DFT results

| Crystal | Space group | Functional | Remark | Result |
|---|---|---|---|---|
| SmZn$_5$ | P6/mmm, hexagonal | r2SCAN | - | cell volume V (6 atoms) 104.7 Å³; volume per atom 17.45 Å³ |
| Nb$_2$Mo$_3$ | I4/mmm, tetragonal | PET-MAD-S 1.6 (machine-learned potential) | - | conventional cell volume 166.4 Å³; number of atoms in the cell 10; volume per atom 16.64 Å³ |
| Mn$_2$CoBi$_3$S$_6$ | C2/m, monoclinic | PET-OMat-S (machine-learned potential) | - | volume of the unit cell (24 atoms) 496.8 Å³; volume per atom 20.70 Å³ |
| LaHCl2 | Cmcm | rVV10 | - | cell volume (Z = 4) 363.7 Å³ |
| La$_2$S$_2$HF | Pmmn, orthorhombic | PBEsol | - | unit cell volume 218.1 Å³; number of atoms in the cell 12 |
| Sr4CaCd | P4/mmm | r2SCAN+D3(BJ) | - | unit-cell volume 270.9 Å³; number of atoms in the cell 6 |
| SnCSi$_6$ | P$\bar{4}$2m, tetragonal | r2SCAN | - | cell volume 149.4 Å³; number of formula units Z 1 |
| MoWSe6 | C2/m | Hartree-Fock | doubtful: the cell isn't fully relaxed | conventional cell volume (32 atoms) 801.0 Å³ |
| SrAgTeF | P4/nmm, tetragonal | SevenNet-l3i5 (machine-learned potential) | - | cell volume 186.1 Å³; number of formula units Z 2 |
| Ca$_3$V$_2$O$_5$F$_2$ | I4/mmm, tetragonal | PBE+U | - | unit cell volume 311.0 Å³; number of formula units Z 2 |
| AgSi3As5 | P21/m | r2SCAN+rVV10 | - | volume of the conventional unit cell (18 atoms) 391.5 Å³; volume per atom 21.75 Å³ |
| Tl$_3$FBr$_2$ | Immm, orthorhombic | r2SCAN | - | unit cell volume (Z = 2) 374.5 Å³; volume per atom 31.20 Å³ |